Simulation summary

* half-Heusler ErAuPb: DFT (r2SCAN) cell volume V 306.1 Å³, number of atoms in the cell 12
* orthorhombic CuNi3O6 (#65): DFT (r2SCAN) cell volume V (Z = 2) 181.8 Å³
* ScBa2TaO6 (P4/mmm): DFT (PBEsol) cell volume V (Z = 1) 139.3 Å³
* trigonal CdHgTe2 (#156): DFT (PBEsol) cell volume V 137.5 Å³, number of atoms in the cell 4
* tetragonal Cs2AuH5 (#107): DFT (r2SCAN) cell volume V 370.2 Å³, number of formula units Z 2, volume per atom 23.14 Å³
* CaZrMn4Si4 (P4/mmm): DFT (r2SCAN) cell volume V (10 atoms) 152.9 Å³
* tetragonal Nb5Mo (#123): DFT (r2SCAN) cell volume V (6 atoms) 105.1 Å³
* Ca4Lu2O7 (Cmcm): DFT (r2SCAN) cell volume V (52 atoms) 706.2 Å³
* rhombohedral Zr8O10N2Se3 (#166): r²SCAN+rVV10 cell volume V (hexagonal axes, 69 atoms) 942.5 Å³
* YSn2 (Cmcm): DFT (r2SCAN) cell volume V 316.4 Å³, number of formula units Z 4
* RhCuAl2 (Fm-3m): MACE-MPA-0 (machine-learned potential) cell volume V 212.8 Å³, number of atoms in the cell 16, volume per atom 13.30 Å³
* Nd3WO6(BO3) (P63): DFT (r2SCAN) cell volume V (Z = 2) 363.4 Å³